At the r²SCAN+SOC level, Au2Sn [Cmc2_1] shows a unit cell volume (Z = 4) of 248.1 Å³.

According to DFT (PBEsol), BaCoNiP2 [I-4m2] has a unit cell volume of 174.0 Å³ and a number of formula units Z of 2.

According to SevenNet-l3i5 (machine-learned potential), MgZnSn2O6 [R3] has a unit cell volume (hexagonal axes) of 355.0 Å³, a number of formula units Z of 3 and a volume per atom of 11.83 Å³.

At the hybrid DFT (HSE06) level, WCuNi2 [I-4m2] shows a cell volume of 95.45 Å³, a number of formula units Z of 2 and a volume per atom of 11.93 Å³.